BiSc4Te3 in P-6m2 was studied in r2SCAN+rVV10, where its cell volume V equals 207.3 Å³, its number of formula units Z equals 1 and its volume per atom equals 25.91 Å³. Within HSE06, orthorhombic TiMoPtNi in No. 47 is found to have a cell volume V (Z = 1) of 55.57 Å³. MgCdZnSe3 in P63mc was studied in r2SCAN+D3(BJ), where its cell volume V equals 306.0 Å³, its number of formula units Z equals 2 and its volume per atom equals 25.50 Å³. Within r2SCAN, orthorhombic Sc<sub>5</sub>As<sub>3</sub> in No. 62 is found to have a cell volume V of 633.9 Å³ and a number of atoms in the cell of 32. Within LDA, TlGaTe2 in I4/mcm is found to have a cell volume V of 450.9 Å³ and a number of atoms in the cell of 16. Within PBEsol, Ba2SrSeO6 in Fm-3m is found to have a cell volume V of 578.0 Å³ and a number of atoms in the cell of 40. hexagonal Zr<sub>6</sub>Sn<sub>2</sub>Ge in No. 189 was studied in r2SCAN, where its cell volume V (Z = 1) equals 198.8 Å³ and its volume per atom equals 22.09 Å³. MgRh3Al2 in P-3m1 was studied in r2SCAN, where its cell volume V (Z = 2) equals 162.8 Å³. tetragonal Ba<sub>2</sub>HfSe<sub>4</sub> in No. 139 was studied in r2SCAN, where its cell volume V (14 atoms) equals 437.7 Å³. tetragonal InRhTeO<sub>6</sub> in No. 102 was studied in HSE06, where its cell volume V equals 206.8 Å³ and its number of formula units Z equals 2. TaVCN in R-3m was studied in r2SCAN, where its cell volume V (hexagonal axes, Z = 6) equals 239.4 Å³. Within r2SCAN+rVV10, monoclinic SrLa<sub>2</sub>PuAs<sub>4</sub> in No. 10 is found to have a cell volume V of 228.5 Å³ and a number of formula units Z of 1.